DFT results

RaMn(AsO4)2 (C2/m)
functional: r2SCAN+U
calculated energy band gap: 2.34 eV

Aurivillius-phase SrBi<sub>2</sub>Ta<sub>2</sub>O<sub>9</sub> (Cmc2<sub>1</sub>), (110) surface
functional: r²SCAN
E<sub>surf</sub>: 1.08 J m⁻²

titanium iron ruthenium germanide (TiFeRuGe) (F-43m)
functional: HSE
high-frequency dielectric constant ε<sub>∞</sub>: 19.9
refractive index (RI): 4.46
n<sub>max</sub> − n<sub>min</sub>: 0.000
reflectivity below the band gap: 0.401
electronic polarizability: 10.6 Å³ per formula unit

Sc5ON4 (Immm)
functional: r²SCAN
remark: metallic, and in good metals electrons carry most of the heat
Pugh ratio (K/G): 1.29
longitudinal wave speed c<sub>L</sub>: 9.85 km s⁻¹
shear wave velocity: 6.08 km s⁻¹
mean sound speed: 6.71 km s⁻¹
Debye temp.: 890 K
lower limit of lattice thermal conductivity: 2.4 W/m·K

lithium scandium fluoride (Li<sub>4</sub>ScF<sub>7</sub>) (F-43m)
functional: r²SCAN
closest Li–F contact distance: 1.81 Å
closest Sc–F contact distance: 2.03 Å

C<sub>4</sub>H<sub>10</sub>N<sub>14</sub>O<sub>3</sub> (P-1)
functional: r2SCAN+rVV10
m<sub>e</sub>* (2° from [100]): 4.0 m₀
m<sub>e</sub>* (6° from [001]): 18 m₀

In(101) on MoSi-ended Mo5Si3(110) (W5Si3 structure)
functional: r2SCAN+rVV10
ideal work of separation: 2.46 J m⁻²
work of adhesion (capped at twice the metal surface energy): 1.03 J m⁻²
wetting angle θ: 0 degrees
vertical distance across the interface: 2.14 Å

Sc<sub>3</sub>IrCu<sub>2</sub>Al<sub>3</sub> intermetallic (P-62m)
functional: r²SCAN
perceptual lightness L*: 77
a* (CIELAB colour): -1
colour coordinate b*: 9
metric chroma C*<sub>ab</sub>: 9

tantalum titanium vanadium silicide (TaTiVSi<sub>6</sub>) (Fmm2)
functional: vdW-DF
calculated energy band gap: 0.00 eV

MgNi<sub>2</sub>Zn<sub>3</sub> intermetallic (P6/mmm)
functional: r²SCAN
plasma energy ħω_p: 4.74 eV
r.m.s. Fermi speed: 4.73 ×10⁵ m/s
λ × ρ<sub>0</sub>: 11.8 ×10⁻¹⁶ Ω m²
minimum plasma energy ħω_p: 3.89 eV
largest principal plasma frequency: 6.09 eV
ρ<sub>0λ</sub> along the best axis: 8.61 ×10⁻¹⁶ Ω m²

Ba<sub>2</sub>Au<sub>7</sub>Al<sub>12</sub> intermetallic (P-6)
functional: r²SCAN
plasma energy ħω_p: 3.47 eV
r.m.s. Fermi speed: 5.26 ×10⁵ m/s
λ × ρ<sub>0</sub>: 23.3 ×10⁻¹⁶ Ω m²
minimum plasma energy ħω_p: 2.59 eV
largest principal plasma frequency: 4.76 eV
ρ<sub>0λ</sub> along the best axis: 12.6 ×10⁻¹⁶ Ω m²

In2BiSe (R-3m)
functional: PBEsol+SOC
calculated energy band gap: 0.00 eV